* TbTmCu2O2Se2 (P4mm): DFT-r2SCAN mean electron mass 0.27 m_e
* TaVGe2 (R3): DFT-r2SCAN volume 15.6 Å³/atom
* Bi3CmRu4O14 (R-3m): DFT-r2SCAN sizes of spin moments (with spin-orbit coupling, Cm) 6.07 μB, net spin moment (with spin-orbit coupling) 6.45 μB per formula unit
* TaV2Si6 (C222), +3% biaxial strain in the (001) plane: DFT-r2SCAN longest distance from Ta to its first shell of neighbours 2.791 Å, strain normal to the (001) plane -0.949 %
* B2PAs (P-4m2), at 4 GPa: SOGGA11 lowest optical phonon at the zone centre (negative if imaginary) 232.3 cm⁻¹
* MgCrB4 (I-4m2): DFT-r2SCAN plasma frequency 3.54 eV, rms Fermi velocity 4.34 ×10⁵ m/s, resistivity times mean free path 18.0 ×10⁻¹⁶ Ω m², lowest plasma frequency 1.45 eV, highest plasma frequency 4.21 eV, resistivity times mean free path along best axis 12.9 ×10⁻¹⁶ Ω m²
* ordered LaIn0.2Al0.8 (P4/mmm): DFT-r2SCAN states at the Fermi level per eV per atom of its element (La 5d) 0.35, states at the Fermi level per eV per atom of its element (La 4f) 0.048, states at the Fermi level per eV per atom of its element (In 5s) 0.032, states at the Fermi level per eV per atom of its element (In 5p) 0.20, states at the Fermi level per eV per atom of its element (Al 3p) 0.13
* Zn2GeAs4 (Pnma), at 600 K: DFT-r2SCAN lattice thermal conductivity 2.4 W/(m K), isotopically pure lattice thermal conductivity 2.4 W/(m K), lattice thermal conductivity in 100 nm grains 1.6 W/(m K), lattice thermal diffusivity 1.3 mm²/s, isochoric heat capacity 1.88 MJ/(m³ K), heat capacity weighted anharmonic linewidth percent of frequency 3.4
* Ca2MgO3 (Immm): BLYP bulk modulus 111 GPa
* MgNi2Ge (P63/mmc): DFT-r2SCAN reflectance (450 nm) 39 %, reflectance (550 nm) 58 %, reflectance (633 nm) 60 %, reflectance (650 nm) 60 %
* ScPSe2S2 (P-1): r2SCAN with spin–orbit coupling undoped Seebeck coefficient (900 K) -292 μV/K
* Zr3Ge3N8 (R-3m): DFT-PBEsol computed smallest direct gap 1.480 eV
* DyAuGe (P63mc): DFT-r2SCAN mean Bader basin volume (Dy) 16.4 Å³, mean Bader basin volume (Au) 25.2 Å³, mean Bader basin volume (Ge) 20.5 Å³
* ordered Sn0.25Ge0.75Se0.25Te0.75 (Cm), neutral Te_{Se}, 48-atom cell: DFT-HSE06 mean outward shift of the defect site's first shell of neighbours 0.075 Å, largest shift of a host atom 0.141 Å
* Y4InC2S (P-6m2): DFT-r2SCAN bulk modulus 87 GPa
* BaNi2Fe2N4 (Cmmm): DFT-r2SCAN net moment 0.00 μB/atom